First-principles data

formula, symmetry, method, result
orthorhombic CsPt2, Cmmm, DFT (PBE), unit cell volume 186.4 Å³; number of formula units Z 2; volume per atom 31.06 Å³
orthorhombic Fe4Pt5Ni7, Cmm2, PET-OMat-S (machine-learned potential), cell volume (Z = 2) 407.5 Å³
tetragonal Cu4BiAs, P4mm, DFT (PBEsol), volume of the conventional unit cell 93.12 Å³; number of formula units Z 1; volume per atom 15.52 Å³
orthorhombic RuAl2N3, Pmmn, MACE-MPA-0 (machine-learned potential), unit-cell volume 106.0 Å³; number of atoms in the cell 12
trigonal NaLi2CeBi2, P-3m1, r2SCAN+rVV10, unit cell volume 151.4 Å³; number of atoms in the cell 6
trigonal InGa5N6, P31m, HSE06 hybrid DFT, unit cell volume (12 atoms) 143.8 Å³
tetragonal InSbTe2, I4/mcm, PET-MAD-S 1.6 (machine-learned potential), unit cell volume (16 atoms) 541.0 Å³
cubic LaFe4P12, Im-3, MACE-MPA-0 (machine-learned potential), cell volume V 479.1 Å³; number of formula units Z 2
monoclinic Cu3Hg2Be2In2AlTe10, C2, HSE06 hybrid DFT, cell volume (Z = 2) 1158 Å³; volume per atom 28.94 Å³
zb-MnAs, -, r2SCAN meta-GGA, cell volume V (8 atoms) 187.2 Å³
tetragonal BaPdZn, P4/nmm, DFT (PBEsol), conventional cell volume 149.5 Å³; number of formula units Z 2
orthorhombic CaCuScTe2Se, Cmcm, r2SCAN meta-GGA, volume of the conventional unit cell (Z = 4) 592.1 Å³